Crystal & Space group & Method & Result \\
\hline
cubic MgNiRhGa & F$\bar{4}$3m & r2SCAN & Ga 4p PDOS per atom integrated over occupied states 2.7; occupied Ga 4p band centre relative to E$_{F}$ -3.97 eV \\
rhombohedral V$_{2}$Mn$_{3}$Ge$_{2}$ & R3m & r2SCAN & Ge 4p PDOS per atom integrated over occupied states 3.5; occupied Ge 4p band centre relative to E$_{F}$ -3.60 eV \\